DFT results

formula  symmetry  theory  result
ZGP  Pmn21  PBEsol  unit-cell volume (8 atoms) 159.4 Å³
Hf2Co2Al  Immm  r²SCAN  unit-cell volume 154.7 Å³; number of atoms in the cell 10
Cd3 S1 Se3 Zn1  Pm  PET-OMat-S+D3(BJ) (machine-learned potential)  unit-cell volume 209.2 Å³; number of atoms in the cell 8; volume per atom 26.16 Å³
MnZn5O6  P3m1  PET-OMat-S (machine-learned potential)  unit-cell volume 152.6 Å³; number of atoms in the cell 12
Cr1 Mo3 N2  C2/m  PET-OMat-S (machine-learned potential)  unit-cell volume 277.3 Å³; number of formula units Z 4; volume per atom 11.55 Å³
Cs2LiCu5Se6  P42/nnm  PBEsol  unit-cell volume 628.3 Å³; number of formula units Z 2
Ga1 In4 N8 Sc3  P3m1  PBEsol  unit-cell volume 231.5 Å³; number of formula units Z 1
Au4 Ni1  I4/mmm  EAM (force field)  unit-cell volume 158.2 Å³; number of formula units Z 2
MgZrPt4Zn2  P4/mmm  r²SCAN  unit-cell volume 125.5 Å³; number of formula units Z 1
Al2 Cu1 Pt1  Pmmm  r²SCAN  unit-cell volume 54.85 Å³; number of atoms in the cell 4
Al4 Pt1 Ru1  R-3m  PBEsol  unit-cell volume (hexagonal axes, Z = 3) 303.6 Å³; volume per atom 16.87 Å³
RaEuCl4  P4/mmm  r2SCAN+rVV10  unit-cell volume 185.9 Å³; number of atoms in the cell 6
Ge2 Ni1 Pt1  Pmc21  PBEsol  unit-cell volume 117.1 Å³; number of formula units Z 2
Cu3Ni  I4/mmm  r²SCAN  unit-cell volume (Z = 2) 89.33 Å³
Ta5NbN3  Cm  PBE  unit-cell volume 242.7 Å³; number of atoms in the cell 18
As1 Bi1 Cd2 O6  Cmc21  r²SCAN  unit-cell volume 566.4 Å³; number of atoms in the cell 40
Ba2 Mn2 O13 P1 Si2 Ti1  P-1  r2SCAN+U  unit-cell volume 558.6 Å³; number of formula units Z 2; volume per atom 13.30 Å³
Sn2TiSe6  P-31m  r2SCAN+rVV10  unit-cell volume 228.0 Å³; number of atoms in the cell 9
Cu3 Hf1 O5  C2  r²SCAN  unit-cell volume 1584 Å³; number of formula units Z 16
Mo3 Ru12 V1  Imm2  PET-OMAD-S (machine-learned potential)  unit-cell volume (Z = 2) 436.0 Å³; volume per atom 13.62 Å³
aluminium selenide  Cc  r2SCAN+rVV10  unit-cell volume 494.0 Å³; number of atoms in the cell 20
Cl5 Ga1 H2  P1  rev-vdW-DF2  unit-cell volume (8 atoms) 182.7 Å³; volume per atom 22.84 Å³
Ag1 Li1 S1  P4/nmm  MACE-MPA-0 (machine-learned potential)  unit-cell volume 98.77 Å³; number of atoms in the cell 6; volume per atom 16.46 Å³
YAg2Zn  C2/c  PET-OMat-S (machine-learned potential)  unit-cell volume (16 atoms) 325.9 Å³